ScMnGe (P-62m)
functional: r²SCAN
ΔE = E(FM) − E(lowest order, noncollinear included): 54 meV per magnetic atom